Computed values

| crystal | space group | case | method | remark | result |
|---|---|---|---|---|---|
| α-Ga2O3 | R-3c | holes | r2SCAN + spin-orbit coupling | - | peak τ-scaled power factor σS²/τ at room temperature 30 ×10¹⁰ W/(m K² s); peak τ-scaled power factor σS²/τ at 600 K 59 ×10¹⁰ W/(m K² s); peak τ-scaled power factor σS²/τ at 900 K 72 ×10¹⁰ W/(m K² s) |
| tetragonal MoO2 (100) deposited on Sr2Ta2O7 (010) | - | - | r2SCAN+rVV10 | this method failed a lab check: work of separation | ideal work of separation (W_sep) 0.301 J m⁻² |